First-principles data

Calculations on Eu2H3S3Cl in Pm (gap: HSE06, wavelength: 589, thickness: 500) with an independent-particle absorption spectrum (r2SCAN+rVV10, shifted to HSE06's gap) yield a calculated height of the onset of absorption above the band gap of 0.02 eV, a spread of the onset of absorption between polarisations of 0.06 eV, an absorption coefficient at 589 nm of 0.00 per μm and a limiting solar efficiency of a film 500 nm thick of 11.8 %.
With an independent-particle absorption spectrum (r2SCAN+rVV10, shifted to HSE06's gap), we obtain for orthorhombic Nb1 Rb1 S3 in Cmc2$_1$, orthorhombic (gap: HSE06, wavelength: 780, thickness: 500) a calculated height of the onset of absorption above the band gap of 0.89 eV, a spread of the onset of absorption between polarisations of 0.57 eV, an absorption coefficient at 780 nm of 0.82 per μm, a limiting solar efficiency of a film 500 nm thick of 13.9 %, a refractive index at 780 nm of 3.04 and a birefringence at 780 nm of 1.074.
With an independent-particle absorption spectrum (r2SCAN+rVV10, shifted to HSE06's gap), we obtain for Ge2P2Se6 in Pc (gap: HSE06, wavelength: 589, thickness: 500) a calculated height of the onset of absorption above the band gap of 0.18 eV, a refractive index at 589 nm of 3.31 and a birefringence at 589 nm of 0.240.
Calculations on Y2TiSiO7 in Cm (gap: HSE06, wavelength: 589, thickness: 500) with an independent-particle absorption spectrum (r2SCAN, shifted to HSE06's gap) yield a calculated height of the onset of absorption above the band gap of 0.12 eV, a refractive index at 589 nm of 1.84 and a birefringence at 589 nm of 0.031.
Calculations on rhombohedral As3 K1 Mg4 in R$\bar{3}$m, rhombohedral (gap: HSE06, wavelength: 589, thickness: 500) with an independent-particle absorption spectrum (PBE, shifted to HSE06's gap) yield a calculated height of the onset of absorption above the band gap of 0.09 eV, a spread of the onset of absorption between polarisations of 0.41 eV, an absorption coefficient at 589 nm of 2.20 per μm and a limiting solar efficiency of a film 500 nm thick of 27.1 %.
Calculations on tetragonal I2 P1 Sb1 Zn4 in I$\bar{4}$, tetragonal (gap: G0W0, wavelength: 1550, thickness: 500) with an independent-particle absorption spectrum (r2SCAN+rVV10, shifted to G0W0's gap) yield a calculated height of the onset of absorption above the band gap of 0.05 eV, a refractive index at 1550 nm of 2.60 and a birefringence at 1550 nm of 0.024.
With an independent-particle absorption spectrum (r2SCAN, shifted to HSE06's gap), we obtain for NaNbI2Cl6 in P-1 (gap: HSE06, wavelength: 620, thickness: 500) a calculated height of the onset of absorption above the band gap of 0.09 eV, a spread of the onset of absorption between polarisations of 0.37 eV, an absorption coefficient at 620 nm of 2.96 per μm, a limiting solar efficiency of a film 500 nm thick of 23.2 %, a refractive index at 620 nm of 2.59 and a birefringence at 620 nm of 0.739.
With an independent-particle absorption spectrum (r2SCAN+rVV10, shifted to HSE06's gap), we obtain for PbBiO2Br in P4/mmm (gap: HSE06, wavelength: 589, thickness: 500) a calculated height of the onset of absorption above the band gap of 1.88 eV, a spread of the onset of absorption between polarisations of 0.18 eV, an absorption coefficient at 589 nm of 0.01 per μm, a limiting solar efficiency of a film 500 nm thick of 1.8 %, a refractive index at 589 nm of 2.51 and a birefringence at 589 nm of 0.132.
With an independent-particle absorption spectrum (r2SCAN+D4, shifted to HSE06's gap), we obtain for monoclinic Hf1 S4 Se2 Ti2 in Cm, monoclinic (gap: HSE06, wavelength: 1350, thickness: 500) a calculated height of the onset of absorption above the band gap of 0.22 eV, a spread of the onset of absorption between polarisations of 0.43 eV, an absorption coefficient at 1350 nm of 1.15 per μm and a limiting solar efficiency of a film 500 nm thick of 17.6 %.
With an independent-particle absorption spectrum (r2SCAN+rVV10, shifted to HSE06's gap), we obtain for Sc(SO4)Br in C2/c (gap: HSE06, wavelength: 589, thickness: 500) a calculated height of the onset of absorption above the band gap of 0.04 eV, a refractive index at 589 nm of 1.82 and a birefringence at 589 nm of 0.186.
Calculations on trigonal beryllium carbonate in P3$_1$21, trigonal (gap: HSE06, wavelength: 589, thickness: 500) with an independent-particle absorption spectrum (r2SCAN, shifted to HSE06's gap) yield a calculated height of the onset of absorption above the band gap of 0.22 eV, a spread of the onset of absorption between polarisations of 0.05 eV, an absorption coefficient at 589 nm of 0.00 per μm, a limiting solar efficiency of a film 500 nm thick of 0.0 %, a refractive index at 589 nm of 1.65 and a birefringence at 589 nm of 0.000.
With an independent-particle absorption spectrum (r2SCAN, shifted to HSE06's gap), we obtain for tetragonal Ca1 Cu1 Na1 O2 in I4mm, tetragonal (gap: HSE06, wavelength: 589, thickness: 500) a calculated height of the onset of absorption above the band gap of 0.82 eV, a refractive index at 589 nm of 2.07 and a birefringence at 589 nm of 0.011.
Calculations on triclinic Bi4 O7 in P$\bar{1}$, triclinic (gap: HSE06, wavelength: 589, thickness: 500) with an independent-particle absorption spectrum (r2SCAN+rVV10, shifted to HSE06's gap) yield a calculated height of the onset of absorption above the band gap of 0.25 eV, a refractive index at 589 nm of 2.60 and a birefringence at 589 nm of 0.105.
With an independent-particle absorption spectrum (r2SCAN, shifted to HSE06's gap), we obtain for hexagonal scandium carbodiimide in P6$_3$/mcm, hexagonal (gap: HSE06, wavelength: 589, thickness: 500) a calculated height of the onset of absorption above the band gap of 0.19 eV, a refractive index at 589 nm of 2.12 and a birefringence at 589 nm of 0.948.
Calculations on scheelite-type sodium perrhenate (gap: G0W0, wavelength: 589, thickness: 500) with an independent-particle absorption spectrum (r2SCAN, shifted to G0W0's gap) yield a calculated height of the onset of absorption above the band gap of 0.25 eV, a spread of the onset of absorption between polarisations of 0.02 eV, an absorption coefficient at 589 nm of 0.00 per μm, a limiting solar efficiency of a film 500 nm thick of 0.0 %, a refractive index at 589 nm of 1.88 and a birefringence at 589 nm of 0.008.
With r2SCAN+rVV10, we obtain for orthorhombic Ga1 I1 Te1 in Pnnm, orthorhombic (gap: own, wavelength: 2000, thickness: 500) a calculated height of the onset of absorption above the band gap of 0.16 eV, a calculated Kane energy of the transition across the least direct gap of 0.00 eV, a spread of the onset of absorption between polarisations of 0.26 eV, an absorption coefficient at 2000 nm of 0.00 per μm, a limiting solar efficiency of a film 500 nm thick of 20.4 % and a refractive index at 2000 nm of 2.76.
With an independent-particle absorption spectrum (r2SCAN, shifted to HSE06's gap), we obtain for KNbO2 in P63/mmc (gap: HSE06, wavelength: 589, thickness: 500) a calculated height of the onset of absorption above the band gap of 0.43 eV, a spread of the onset of absorption between polarisations of 0.31 eV, an absorption coefficient at 589 nm of 0.00 per μm and a limiting solar efficiency of a film 500 nm thick of 13.0 %.
With an independent-particle absorption spectrum (r2SCAN+rVV10, shifted to HSE06's gap), we obtain for rhombohedral Br3 Cl3 Hg2 Pb1 in R3, rhombohedral (gap: HSE06, wavelength: 589, thickness: 500) a calculated height of the onset of absorption above the band gap of 0.34 eV, a spread of the onset of absorption between polarisations of 0.11 eV, an absorption coefficient at 589 nm of 0.00 per μm, a limiting solar efficiency of a film 500 nm thick of 12.5 %, a refractive index at 589 nm of 2.38 and a birefringence at 589 nm of 0.055.
Calculations on rhombohedral cadmium cyanamide in R$\bar{3}$m, rhombohedral (gap: HSE06, wavelength: 589, thickness: 500) with an independent-particle absorption spectrum (r2SCAN, shifted to HSE06's gap) yield a calculated height of the onset of absorption above the band gap of 1.14 eV, a spread of the onset of absorption between polarisations of 0.16 eV, an absorption coefficient at 589 nm of 0.00 per μm, a limiting solar efficiency of a film 500 nm thick of 0.0 %, a refractive index at 589 nm of 2.07 and a birefringence at 589 nm of 0.733.
Calculations on monoclinic C2 O7 Ti2 in C2/m, monoclinic (gap: HSE06, wavelength: 589, thickness: 500) with an independent-particle absorption spectrum (r2SCAN+rVV10, shifted to HSE06's gap) yield a calculated height of the onset of absorption above the band gap of 0.26 eV, a spread of the onset of absorption between polarisations of 0.56 eV, an absorption coefficient at 589 nm of 0.00 per μm, a limiting solar efficiency of a film 500 nm thick of 0.1 %, a refractive index at 589 nm of 2.07 and a birefringence at 589 nm of 0.261.
With an independent-particle absorption spectrum (r2SCAN+D4, shifted to HSE06's gap), we obtain for orthorhombic Ac1 Br1 Te1 in Pnma, orthorhombic (gap: HSE06, wavelength: 589, thickness: 500) a calculated height of the onset of absorption above the band gap of 0.83 eV, a spread of the onset of absorption between polarisations of 0.72 eV, an absorption coefficient at 589 nm of 0.08 per μm, a limiting solar efficiency of a film 500 nm thick of 9.0 %, a refractive index at 589 nm of 2.75 and a birefringence at 589 nm of 0.120.
Calculations on tetragonal lead tetrafluoride in I4$_1$/amd, tetragonal (gap: HSE06, wavelength: 589, thickness: 500) with an independent-particle absorption spectrum (r2SCAN+rVV10, shifted to HSE06's gap) yield a calculated height of the onset of absorption above the band gap of 0.05 eV, a spread of the onset of absorption between polarisations of 0.36 eV, an absorption coefficient at 589 nm of 0.00 per μm, a limiting solar efficiency of a film 500 nm thick of 0.9 % and a Abbe number of 23.4.
With an independent-particle absorption spectrum (r2SCAN+rVV10, shifted to HSE06's gap), we obtain for monoclinic S2 Sb1 in C2/m, monoclinic (gap: HSE06, wavelength: 589, thickness: 500) a calculated height of the onset of absorption above the band gap of 0.68 eV, a spread of the onset of absorption between polarisations of 0.16 eV, an absorption coefficient at 589 nm of 0.00 per μm, a limiting solar efficiency of a film 500 nm thick of 8.8 %, a refractive index at 589 nm of 3.35 and a birefringence at 589 nm of 0.951.
With an independent-particle absorption spectrum (r2SCAN, shifted to HSE06's gap), we obtain for monoclinic As1 Rh1 Sb1 in P2$_1$/c, monoclinic (gap: HSE06, wavelength: 589, thickness: 500) a calculated height of the onset of absorption above the band gap of 0.19 eV, a refractive index at 589 nm of 5.02 and a birefringence at 589 nm of 0.898.